DFT results

[r²SCAN] (0001) Sc₄Hf₂Tc₃Al₃ surface (P3̄m1, No. 164): work function Φ = 3.62 eV
[GGA-PBEsol] Sr₂RuGaO₆ (Fm3̄m, No. 225) (remark: not the ground state; without LO-TO splitting): highest phonon wavenumber at q = 0 (without LO–TO splitting) = 810 cm-1
[HSE] Pt₃Au₂ (P3̄m1, No. 164) (remark: without LO-TO splitting): highest phonon wavenumber at q = 0 (without LO–TO splitting) = 154 cm-1
[r2SCAN+rVV10 with HSE06 band edges] MgCdTe₂ (P4̄m2, No. 115), Mg_{Cd}, defect formation energy minimized over growth conditions: formation energy at the VBM for charge state +2 = 0.83 eV, formation energy at the VBM for charge state 0 = -0.01 eV
[r²SCAN] LaSiF₇ (P2₁/c, No. 14): root-mean-square displacement of La along one axis at 0 K = 0.034 Å, root-mean-square displacement of Si along one axis at 0 K = 0.042 Å, root-mean-square displacement of F along one axis at 0 K = 0.065 Å
[r2SCAN with HSE06 band edges] SrZr₆O₂F₂₂ (P6₃mc, No. 186), Hᵢ, defect formation energy minimized over growth conditions (remark: The perfect crystal gains by a distortion that a defect or a carrier set off in another calculation, so it is probably unstable at 0 K, and these numbers are for the undistorted form): formation energy (E_F = E_g/2) = -0.30 eV
[r2SCAN+SOC] (100) Zr₄Ag₃ surface (I4/mmm, No. 139), thickness t = 6.7 Å: density of states within about 0.2 eV of the Fermi energy = 0.984 states/eV per atom
[r2SCAN+rVV10] monolayer ZrS2 on TaSe2: work per unit area to rigidly separate the interface = 0.258 J/m^2, interfacial spacing = 3.32 Å, work function Φ of the contact = 5.57 eV, sheet-induced vacuum level shift = 0.0384 eV
[r²SCAN] Hf₄Ir₃Cu (Pmm2, No. 25): Hf 5d PDOS at E_F (states/eV/Hf atom) = 0.68, Ir 5d PDOS at E_F (states/eV/Ir atom) = 0.20, Cu 3d PDOS at E_F (states/eV/Cu atom) = 0.067
[HSE] c-In₂O₃, Si_{In}–C_{O} center (remark: the host may rearrange around C_O–Si_In(+7); C_O–Si_In(+7) may not be converged; shallow levels aren't counted): highest charge state in which the defect is stable = 7 e
[r2SCAN+SOC] BaZn (Cmcm, No. 63): volume = 34.8 A^3/atom
[GGA-PBEsol] WMo₃Ru₄ (P6̄m2, No. 187) (remark: without LO-TO splitting): highest phonon wavenumber at q = 0 (without LO–TO splitting) = 230 cm-1